Within r2SCAN, SnSTe (space group F$\bar{4}$3m) is found to have a unit cell volume of 1408 Å³, a number of formula units Z of 16 and a volume per atom of 29.34 Å³. Within PBE, Hf$_4$PtCd (space group C2/m) is found to have a unit cell volume (12 atoms) of 248.3 Å³. Within PBEsol, NbZr$_5$N$_6$ (space group P4/mmm) is found to have a unit cell volume of 138.9 Å³, a number of formula units Z of 1 and a volume per atom of 11.57 Å³. Ag$_2$HgSiSe$_4$ (space group Pmn2$_1$) was studied in r2SCAN, where its unit cell volume equals 413.0 Å³, its number of atoms in the cell equals 16 and its volume per atom equals 25.81 Å³. Within optB88-vdW, L12 TiAl$_3$ is found to have a unit cell volume (4 atoms) of 64.09 Å³ and a volume per atom of 16.02 Å³. Within PBE+D3(BJ), WSSe (space group R3m) is found to have a unit cell volume (hexagonal axes, 9 atoms) of 166.6 Å³. Within HSEsol, Cu$_3$As (space group Pm$\bar{3}$m) is found to have a unit cell volume (4 atoms) of 93.02 Å³. EuCd$_2$Sb$_2$ (space group P$\bar{3}$m1) was studied in MACE-MPA-0 (machine-learned potential), where its unit cell volume equals 150.9 Å³ and its number of atoms in the cell equals 5. Within BEEF-vdW, BaPd$_2$Ga (space group R$\bar{3}$m) is found to have a unit cell volume (hexagonal axes) of 294.6 Å³ and a number of atoms in the cell of 12. Within r2SCAN, Sr5Ni2Pd11 (space group R-3m) is found to have a unit cell volume (hexagonal axes) of 1035 Å³, a number of atoms in the cell of 54 and a volume per atom of 19.16 Å³. TlCdCl$_3$ (space group Pnma) was studied in r2SCAN+rVV10, where its unit cell volume (Z = 4) equals 529.2 Å³. Ta$_7$Mo (space group Cmmm) was studied in SevenNet-l3i5 (machine-learned potential), where its unit cell volume (Z = 2) equals 288.1 Å³. ZnAl2S4 (space group R3m) was studied in HSEsol, where its unit cell volume (hexagonal axes) equals 401.9 Å³ and its number of atoms in the cell equals 21. Within r2SCAN, CaCr$_2$Se$_4$ (space group P2/m) is found to have a unit cell volume of 160.2 Å³, a number of formula units Z of 1 and a volume per atom of 22.89 Å³. NaSiBO4 (space group I-4) was studied in PBEsol, where its unit cell volume (14 atoms) equals 151.3 Å³ and its volume per atom equals 10.81 Å³. Within PBE, cubic KNbO$_3$ is found to have a unit cell volume of 65.21 Å³ and a number of atoms in the cell of 5. Within PET-OMAD-S (machine-learned potential), BeAg2PbTe3Se (space group P1) is found to have a unit cell volume (Z = 1) of 229.7 Å³. Within LDA, bct Sn (space group I4/mmm) is found to have a unit cell volume of 51.63 Å³ and a number of atoms in the cell of 2. CsCa$_2$NH$_2$ (space group P$\bar{3}$m1) was studied in r2SCAN+rVV10, where its unit cell volume equals 113.6 Å³ and its number of formula units Z equals 1. Within HSE06, PtPd$_2$Cd (space group Cmmm) is found to have a unit cell volume of 127.6 Å³ and a number of atoms in the cell of 8. Within PBEsol, SrAu$_2$Al$_2$ (space group P4/nmm) is found to have a unit cell volume of 208.1 Å³, a number of formula units Z of 2 and a volume per atom of 20.81 Å³. Au8Al2Si (space group Immm) was studied in r2SCAN, where its unit cell volume (22 atoms) equals 379.3 Å³ and its volume per atom equals 17.24 Å³. NiAs-type BiPt (space group P6$_3$/mmc) was studied in rSCAN, where its unit cell volume (4 atoms) equals 92.24 Å³. Within r2SCAN, NiCu$_{17}$P$_9$ (space group I$\bar{4}$m2) is found to have a unit cell volume (54 atoms) of 721.4 Å³.